Computed values

According to r²SCAN, LuNiSiN (P4/nmm) has a lowest optical-branch frequency at the BZ center (negative for an imaginary mode) of 91.07 1/cm, a mean coefficient of linear thermal expansion at T = 300 K of 9.242 ppm/K, a Grüneisen γ(300 K) of 1.742, an isobaric heat capacity at 300 K of 84.04 J/(mol K) and a S(298.15 K) of 94.72 J/(mol K).
At the PBEsol level, orthorhombic Al2Ir (Pmmm) shows a lowest optical-branch frequency at the BZ center (negative for an imaginary mode) of 70.50 1/cm, a mean coefficient of linear thermal expansion at T = 300 K of 10.69 ppm/K, a Grüneisen γ(300 K) of 2.164, an isobaric heat capacity at 300 K of 68.94 J/(mol K) and a S(298.15 K) of 85.98 J/(mol K).
According to PBEsol, orthorhombic MoRu (Pmmn) has a lowest optical-branch frequency at the BZ center (negative for an imaginary mode) of 79.49 1/cm, a mean coefficient of linear thermal expansion at T = 300 K of 7.056 ppm/K, a Grüneisen γ(300 K) of 2.229, an isobaric heat capacity at 300 K of 49.38 J/(mol K) and a S(298.15 K) of 67.66 J/(mol K).
At the r²SCAN level, orthorhombic Al3P2As (Pmn2_1) shows a lowest optical-branch frequency at the BZ center (negative for an imaginary mode) of 85.16 1/cm, a mean coefficient of linear thermal expansion at T = 300 K of 3.459 ppm/K, a Grüneisen γ(300 K) of 0.545, an isobaric heat capacity at 300 K of 125.94 J/(mol K) and a S(298.15 K) of 135.42 J/(mol K).